First-principles data

At the DFT (r2SCAN) level, Na2MnI4 in I-42m shows a volume of the unit cell (14 atoms) of 644.3 Å³ and a volume per atom of 46.02 Å³.
At the r2SCAN+rVV10 level, 24R-SiC in R3m shows a cell volume V (hexagonal axes, Z = 24) of 494.4 Å³.
At the DFT-PBE level, TaNb3 in Fm-3m shows a unit cell volume of 290.2 Å³ and a number of formula units Z of 4.
According to MACE-MPA-0 (machine-learned potential), Ga3Al4N3As4 in Imm2 (remark: doubtful: it relaxed to a cell whose proportions differ from the given one's by over 8%) has a volume of the unit cell (28 atoms) of 479.1 Å³ and a volume per atom of 17.11 Å³.
At the optB88-vdW level, RuAuZnSn in F-43m shows a unit cell volume of 270.8 Å³ and a number of atoms in the cell of 16.
According to MACE-MPA-0 (machine-learned potential), ZrRuIr2 in P4/mmm has a conventional cell volume (Z = 1) of 63.28 Å³ and a volume per atom of 15.82 Å³.
According to DFT-PBEsol, Mg3LuAl2N3O3 in C2/m has a conventional cell volume of 235.8 Å³ and a number of formula units Z of 2.
According to SevenNet-l3i5 (machine-learned potential), Eu2Sc2CAs2 in P-6m2 has a conventional cell volume of 166.8 Å³ and a number of atoms in the cell of 7.
According to PET-OMat-S+D3(BJ) (machine-learned potential), GaAlN2 in I-42d has a volume of the conventional unit cell of 175.3 Å³, a number of formula units Z of 4 and a volume per atom of 10.96 Å³.
According to SevenNet-0 (machine-learned potential), Heusler MnRh2Si has a unit-cell volume (16 atoms) of 215.9 Å³ and a volume per atom of 13.49 Å³.
At the DFT (r2SCAN) level, Ce3ReN6 in Cmc21 shows a volume of the conventional unit cell of 615.2 Å³ and a number of atoms in the cell of 40.
According to DFT (r2SCAN), AgGa2Ge2As5 in C2 has a conventional cell volume of 467.6 Å³ and a number of formula units Z of 2.